Calculated properties

r2SCAN with HSE06 band edges run on La4SiO8 [Pnma], C on O's site, site 4c at 0.34 0.25 0.76, in the growth that favours it most (remark: further charges may be stable) finished: defect formation energy at mid-gap = 3.28 eV
r2SCAN with HSE06 band edges run on chalcopyrite GaAs0.5P0.5, H_i, optimal growth conditions for forming the defect finished: defect formation energy at mid-gap = 2.28 eV
r2SCAN+rVV10 with HSE06 band edges run on AgInGeTe4 [I-4], H_i, optimal growth conditions for forming the defect finished: defect formation energy at mid-gap = 1.66 eV
r2SCAN with HSE06 band edges run on BiCdS2Br [C2/m], Li_Cd, growth environment most conducive to this defect, lattice site 2c (0, 0, 0.5) (remark: further charges may be stable) finished: defect formation energy at mid-gap = 0.35 eV
r2SCAN with HSE06 band edges run on LiMg2RuH7 [P63/mmc], Li_Mg, equilibrated with the crystal's decomposition phases finished: defect formation energy at mid-gap = 0.95 eV
r2SCAN with HSE06 band edges run on Ba2Ge [Pnma], Ba_i, optimal growth conditions for forming the defect (remark: further charges may be stable) finished: defect formation energy at mid-gap = 1.61 eV
r2SCAN with HSE06 band edges run on Ag2Al2SeS3 [C2], Mg_Al, optimal growth conditions for forming the defect finished: defect formation energy at mid-gap = 0.39 eV
r2SCAN+rVV10 with HSE06 band edges run on MgAl2Se4 [R-3m], N on Se's site, site 6c at 0 0 0.12, in the growth that favours it most (remark: further charges may be stable) finished: defect formation energy at mid-gap = 1.51 eV